Calculated properties

Within r²SCAN+rVV10, Ag3Sb4Te8 in C2/m is found to have an Ag 4d contribution to N(EF) in states per eV per Ag atom of 0.19, a Sb 5s contribution to N(EF) in states per eV per Sb atom of 0.094, a Sb 5p contribution to N(EF) in states per eV per Sb atom of 0.23, a Te 5s contribution to N(EF) in states per eV per Te atom of 0.015 and a Te 5p contribution to N(EF) in states per eV per Te atom of 0.55.
Fe13Pt3 in Amm2 was studied in r²SCAN, where its Fe 3d contribution to N(EF) in states per eV per Fe atom equals 0.46 and its Pt 5d contribution to N(EF) in states per eV per Pt atom equals 0.30.
Within r²SCAN, SrCuGaAl in R3m is found to have a Sr 4d contribution to N(EF) in states per eV per Sr atom of 0.50, a Cu 3d contribution to N(EF) in states per eV per Cu atom of 0.074, a Ga 4s contribution to N(EF) in states per eV per Ga atom of 0.030, a Ga 4p contribution to N(EF) in states per eV per Ga atom of 0.40 and an Al 3p contribution to N(EF) in states per eV per Al atom of 0.37.
Within r²SCAN, MoMnNi6 in P4/mmm is found to have a Mo 4d contribution to N(EF) in states per eV per Mo atom of 0.91, a Mn 3d contribution to N(EF) in states per eV per Mn atom of 0.052 and a Ni 3d contribution to N(EF) in states per eV per Ni atom of 0.27.
Within r²SCAN, Mg3IrCu in Cmcm is found to have an Ir 5d contribution to N(EF) in states per eV per Ir atom of 0.47 and a Cu 3d contribution to N(EF) in states per eV per Cu atom of 0.086.
Within r²SCAN+rVV10, Ba6AuAs2N in P2_1/c is found to have a Ba 5d contribution to N(EF) in states per eV per Ba atom of 0.23, an Au 5d contribution to N(EF) in states per eV per Au atom of 0.011, an As 4s contribution to N(EF) in states per eV per As atom of 0.011, an As 4p contribution to N(EF) in states per eV per As atom of 0.041 and a N 2p contribution to N(EF) in states per eV per N atom of 0.063.
Pt3GaB in P2_1/m was studied in r²SCAN, where its Pt 5d contribution to N(EF) in states per eV per Pt atom equals 0.18, its Ga 4s contribution to N(EF) in states per eV per Ga atom equals 0.057, its Ga 4p contribution to N(EF) in states per eV per Ga atom equals 0.19 and its B 2p contribution to N(EF) in states per eV per B atom equals 0.16.
Within r²SCAN, YMn2Pd9 in P4/mmm is found to have an Y 4d contribution to N(EF) in states per eV per Y atom of 0.33, a Mn 3d contribution to N(EF) in states per eV per Mn atom of 0.20 and a Pd 4d contribution to N(EF) in states per eV per Pd atom of 0.64.
ordered BaMg2In1.5Al0.5 in P-4m2 was studied in r²SCAN, where its Ba 5d contribution to N(EF) in states per eV per Ba atom equals 0.71, its In 5s contribution to N(EF) in states per eV per In atom equals 0.035, its In 5p contribution to N(EF) in states per eV per In atom equals 0.89 and its Al 3p contribution to N(EF) in states per eV per Al atom equals 0.65.
Within r²SCAN, Zr2Zn2In in Cmmm is found to have a Zr 4d contribution to N(EF) in states per eV per Zr atom of 0.83, a Zn 3d contribution to N(EF) in states per eV per Zn atom of 0.016, an In 5s contribution to N(EF) in states per eV per In atom of 0.010 and an In 5p contribution to N(EF) in states per eV per In atom of 0.24.
Within r²SCAN, RuRhAl2 in P4/mmm is found to have a Ru 4d contribution to N(EF) in states per eV per Ru atom of 0.55, a Rh 4d contribution to N(EF) in states per eV per Rh atom of 0.28 and an Al 3p contribution to N(EF) in states per eV per Al atom of 0.12.
Within r²SCAN, Y5Pd2Al4 in Pbam is found to have an Y 4d contribution to N(EF) in states per eV per Y atom of 0.75, a Pd 4d contribution to N(EF) in states per eV per Pd atom of 0.12 and an Al 3p contribution to N(EF) in states per eV per Al atom of 0.38.
Ni2Te3 in R-3m was studied in r²SCAN+rVV10, where its Ni 3d contribution to N(EF) in states per eV per Ni atom equals 0.54, its Te 5s contribution to N(EF) in states per eV per Te atom equals 0.029 and its Te 5p contribution to N(EF) in states per eV per Te atom equals 0.45.
Within r²SCAN, ScNb3C4 in Cmmm is found to have a Sc 3d contribution to N(EF) in states per eV per Sc atom of 0.18, a Nb 4d contribution to N(EF) in states per eV per Nb atom of 0.47 and a C 2p contribution to N(EF) in states per eV per C atom of 0.16.
ScMg2Co9 in R-3m was studied in r²SCAN, where its Sc 3d contribution to N(EF) in states per eV per Sc atom equals 0.66 and its Co 3d contribution to N(EF) in states per eV per Co atom equals 0.72.
Fe4Ni3Si in Immm was studied in r²SCAN, where its Fe 3d contribution to N(EF) in states per eV per Fe atom equals 0.57, its Ni 3d contribution to N(EF) in states per eV per Ni atom equals 0.45 and its Si 3p contribution to N(EF) in states per eV per Si atom equals 0.26.